DFT results

Q: What does r2SCAN+rVV10 give for Fm-3m SrO(100) on I-42d CuInSe2(103)?
A: The interface separation energy is 0.520 J m⁻², the shortest interfacial contact distance is 1.86 Å and the interfacial dipole is -1.78 eV.

Q: What does r2SCAN+rVV10 give for ScAlN2(010) [wurtzite (10-10)] on top of SiC2N4(110), lattice match 2?
A: The interface separation energy is 0.366 J m⁻², the shortest interfacial contact distance is 2.26 Å and the interfacial dipole is -1.49 eV.

Q: What does r2SCAN+rVV10 give for the MoO2(−101)/Cu3Au(111) interface?
A: The work of interfacial separation per unit area is 0.91 J m⁻², the work of adhesion (lesser of the work of separation and twice the metal surface energy) is 0.91 J m⁻², the equilibrium contact angle is 116 ° and the interfacial separation is 1.44 Å.

Q: What does r2SCAN+rVV10 give for the Ti-terminated Ti5Si3(10−11)/Rh(111) interface (remark: this method failed its lab check)?
A: The work of interfacial separation per unit area is 5.40 J m⁻², the work of adhesion (lesser of the work of separation and twice the metal surface energy) is 5.34 J m⁻² and the equilibrium contact angle is 0 °.

Q: What does r2SCAN+rVV10 give for F-43m ZnS(110) on Cmcm Ta3N5(001), fit 2?
A: The interface separation energy is 1.43 J m⁻², the shortest interfacial contact distance is 1.97 Å and the interfacial dipole is 0.978 eV.

Task: estimate the r2SCAN+rVV10 result for NiSi2(111) on top of Ru(0001), lattice match 2.
Answer: interface separation energy 4.05 J m⁻², shortest interfacial contact distance 2.28 Å and contact potential difference (CPD) -0.679 eV

Task: estimate the r2SCAN+rVV10 result for the ZrN(001)/Ag(001) interface.
Answer: work of interfacial separation per unit area 1.67 J m⁻², work of adhesion (lesser of the work of separation and twice the metal surface energy) 1.67 J m⁻², equilibrium contact angle 73 ° and interfacial separation 2.68 Å

Task: estimate the r2SCAN+rVV10 result for Ir2P(100) on top of Ba2ZnO3(001) (remark: this method failed a lab check: work of separation).
Answer: interface separation energy 1.62 J m⁻²

Task: estimate the r2SCAN+rVV10 result for TaN(10-11) (P-6m2) on top of As2Te3(100), lattice match 2 (remark: this method failed a lab check: work of separation).
Answer: interface separation energy 2.53 J m⁻²

Q: What does r2SCAN+rVV10 give for CaSc2O4(100) on top of AlNbO4(001)?
A: The interface separation energy is 1.00 J m⁻², the shortest interfacial contact distance is 1.85 Å and the interfacial dipole is -1.05 eV.

Q: What does r2SCAN+rVV10 give for Pb3O4(110) on top of cubic HfO2(111)?
A: The interface separation energy is 0.571 J m⁻², the shortest interfacial contact distance is 2.12 Å and the interfacial dipole is -1.07 eV.

Task: estimate the r2SCAN+rVV10 result for the Sr-terminated SrHfO3(101)/Ce(111) interface (remark: this method failed a lab check: a work of adhesion's change between two substrates).
Answer: work of interfacial separation per unit area 1.40 J m⁻², work of adhesion (lesser of the work of separation and twice the metal surface energy) 1.40 J m⁻² and equilibrium contact angle 92 °